Calculated properties

## lutecium (P63/mmc, No. 194)
PBEsol results
cell volume (2 atoms): 54.91 Å³

## YSc2InAlN5 (Imm2, No. 44)
SevenNet-l3i5 (machine-learned potential) results
cell volume V: 239.5 Å³
number of atoms in the cell: 20

## Cr2NbO6 (P21, No. 4)
r²SCAN+U results
unit cell volume (Z = 2): 191.2 Å³

## ReO3-type scandium trifluoride
SCAN results
unit-cell volume (Z = 1): 64.88 Å³

## EuRh4B4 (P42/nmc, No. 137)
PBE+U results
conventional cell volume: 216.7 Å³
number of atoms in the cell: 18

## PbSi5C5Sn (Cm, No. 8)
PBEsol results
unit cell volume (24 atoms): 319.7 Å³

## KNa2POS3 (Cm, No. 8)
PBEsol results
unit cell volume: 347.2 Å³
number of atoms in the cell: 16

## DyMn2Si2 (I4/mmm, No. 139)
PBEsol results
cell volume: 150.4 Å³
number of atoms in the cell: 10
volume per atom: 15.04 Å³

## Ti2InB2 (P-6m2, No. 187)
r²SCAN+rVV10 results
unit cell volume (5 atoms): 64.05 Å³

## Ba4Zn3Fe2Ge3O16 (P21, No. 4)
r2SCAN results
cell volume (56 atoms): 860.2 Å³

## CuWMoAl (F-43m, No. 216)
EAM (force field) results
cell volume (Z = 4): 251.6 Å³

## Hf4CrCN4 (I4mm, No. 107)
r2SCAN results
unit cell volume (20 atoms): 227.3 Å³

## triiron silicide (Fm-3m, No. 225)
r2SCAN results
cell volume (Z = 4): 177.1 Å³

## Cs2KAl3F12 (R-3m, No. 166)
r2SCAN results
unit-cell volume (hexagonal axes): 812.2 Å³
number of atoms in the cell: 54

## cesium fluoroborate (P4/n, No. 85)
r2SCAN results
cell volume V (Z = 2): 198.7 Å³

## ordered Sb2S1.5Te1.5 (C2/m, No. 12)
PBE+D3(BJ) results
unit cell volume (20 atoms): 552.1 Å³
volume per atom: 27.61 Å³